First-principles data

## TaCl3 (C2/m)
r²SCANh results
unit-cell volume (16 atoms): 390.1 Å³

## YScNb2O8 (P2)
DFT (PBEsol) results
unit-cell volume (12 atoms): 138.8 Å³
volume per atom: 11.57 Å³

## Ba1 Cu2 Se2 Si1 Te2 (C2, no. 5)
r²SCAN+rVV10 results
unit-cell volume (16 atoms): 430.1 Å³

## Ag1 S6 V3 (R-3, no. 148)
PET-OMat-S (machine-learned potential) results
unit-cell volume (hexagonal axes): 554.7 Å³
number of atoms in the cell: 30

## Nb1 Rb2 S1 Te2 (P-1, no. 2)
r²SCAN+rVV10 results
unit-cell volume (12 atoms): 463.4 Å³
volume per atom: 38.62 Å³

## inverse perovskite LiSrH3 (Pm-3m, no. 221)
r2SCAN meta-GGA results
unit-cell volume (Z = 1): 54.65 Å³
volume per atom: 10.93 Å³

## H2 I1 Na1 S1 (Pmma, no. 51)
r²SCAN+SOC results
unit-cell volume (10 atoms): 243.1 Å³

## Ge1 H6 Na2 Si1 (Pm, no. 6)
PBEsol+D3 results
unit-cell volume: 120.4 Å³
number of formula units Z: 1

## Ta4IrZn3 (Pmmm)
r2SCAN meta-GGA results
unit-cell volume (8 atoms): 126.2 Å³
volume per atom: 15.77 Å³

## Br3 Cl1 K2 Pd1 (Amm2, no. 38)
PET-MAD-S 1.6 (machine-learned potential) results
unit-cell volume: 457.3 Å³
number of formula units Z: 2
volume per atom: 32.67 Å³

## V4FePd5 (P4/m)
r2SCAN meta-GGA results
unit-cell volume (Z = 1): 142.1 Å³
volume per atom: 14.21 Å³

## Bi5 Ir2 O12 (C2/m, no. 12)
r2SCAN meta-GGA results
unit-cell volume: 549.9 Å³
number of formula units Z: 2
volume per atom: 14.47 Å³

## Cd1 Na2 Te2 (P3m1, no. 156)
MS2 results
unit-cell volume: 151.5 Å³
number of formula units Z: 1

## F7 La1 V1 (P2_1, no. 4)
r²SCAN+U+rVV10 results
unit-cell volume (Z = 2): 257.6 Å³

## C2 Cs1 Ga1 O6 (P-1, no. 2)
DFT (PBEsol) results
remark: doubtful: it relaxed to a cell whose proportions differ from the given one's by over 8%
unit-cell volume (10 atoms): 135.4 Å³

## TmCo2Ge2 (I4/mmm)
r2SCAN meta-GGA results
unit-cell volume: 153.0 Å³
number of atoms in the cell: 10